Ra2Cu2NpS5 [No. 12] by r2SCAN => effective mass of holes in the b direction 0.61 m0, hole mass 3° off the a-axis 2.2 m0, valence-band hole effective mass at an angle of 3° to the reciprocal axis c* 6.7 m0
MgCdCu2O4 [No. 65] by PBEsol => calculated electronic band gap 0.00 eV
CaAu2GaAl [No. 129] by r2SCAN => calculated band gap in the presence of spin-orbit coupling 0.00 eV
RhIr2 [No. 164] by r2SCAN => shortest Ir–Ir distance 2.70 angstrom, shortest Rh–Rh distance 2.71 angstrom
MgHfNiZn [No. 216] by r2SCAN (remark: metallic, and in good metals electrons carry most of the heat) => electronic contribution to the thermal conductivity at 300 K (Wiedemann–Franz law) 27 W/(m·K), Pugh's ratio B/G 2.13, compressional wave velocity 4.67 km/s, sound velocity vT (shear mode) 2.51 km/s, average speed of sound 2.80 km/s, Debye temperature θD 333 K, κph,min 0.86 W/(m·K)
quartz (silicon dioxide) [No. 154], (O_i–S_O) defect complex by HSE06 (remark: S_O–O_i(+2) has rearranged away from the named sites; the host may rearrange around S_O–O_i(+2); S_O(+2) may not be converged; the host may rearrange around S_O(+2)) => Eb for p-type limit, EF = Ev (isolated defects minus complex) 3.28 eV
KTl2V3F12 [No. 166] by r2SCAN+U => magnetization M 0.33 μB/atom
Y2CuSi [No. 38] by r2SCAN => C11 141 GPa, C12 54.6 GPa, C13 50.9 GPa, C22 127 GPa, C23 47.0 GPa, C33 126 GPa
Sc3Mo3Ru10B4 [No. 38] by r2SCAN => maximum ρλ over the transport axes 49.0 ×10⁻¹⁶ Ω m²
HfTi6Mn2 [No. 12] by r2SCAN => N(EF) including spin-orbit coupling 0.85 per eV per atom, cohesive energy including spin-orbit coupling 4.53 eV/atom
trigonal Te(10-10)/rhombohedral RbTbS2(10-14) stack by r2SCAN+rVV10 => work of interfacial separation 0.356 J/m^2, shortest film–substrate distance 2.83 angstrom, interface dipole Δ 0.688 eV
Tl2BaSn2Te4 [No. 12] by HSE06 (remark: without LO-TO splitting) => highest Γ-point phonon frequency 151 1/cm
Sr3InO [No. 221], lattice parameters set to Ba3InO values by SevenNet-0 (machine-learned potential) => lowest q = 0 optical phonon frequency ν_opt (minus sign if imaginary) -82.36 1/cm
Ga7N2P4As [R3m] by MACE-MPA-0 (machine-learned potential) => formation energy from the elements -0.26 eV/atom
Ti6ON2 [No. 162] by r2SCAN => Fermi-surface rms of the electron group velocity 0.27 ×10⁶ m/s, Allen–Dynes logarithmically averaged phonon energy 30 meV, λ-weighted rms phonon frequency √⟨ω²⟩ 37 meV, λ⟨ω²⟩ 580 meV², phonon energy at which the cumulative electron-phonon coupling λ(ω) reaches half its total 30 meV, highest phonon energy ħω_max 72 meV
LaSn2(110) slab [No. 65], Sn termination above La by r2SCAN => vacuum work function 3.74 eV